Q: What does r2SCAN give for Au2 Ge3 La1 in No. 139?
A: The mean Bader basin volume (La) is 22.2 Å³, the mean Bader basin volume (Au) is 23.1 Å³ and the mean Bader basin volume (Ge) is 19.5 Å³.

Task: estimate the r²SCAN+rVV10 result for Ba5 Ca1 Te6 in No. 12.
Answer: mean Bader basin volume (Ba) 29.4 Å³, mean Bader basin volume (Ca) 16.2 Å³ and mean Bader basin volume (Te) 55.3 Å³

Task: estimate the r2SCAN result for Fe1 Rh2 Si1 in No. 63.
Answer: mean Bader basin volume (Rh) 16.2 Å³, mean Bader basin volume (Fe) 10.6 Å³ and mean Bader basin volume (Si) 9.9 Å³

Q: What does r2SCAN give for C1 S2 Se3 Y6 in No. 12?
A: The mean Bader basin volume (Y) is 15.4 Å³, the mean Bader basin volume (C) is 22.1 Å³, the mean Bader basin volume (Se) is 31.2 Å³ and the mean Bader basin volume (S) is 26.8 Å³.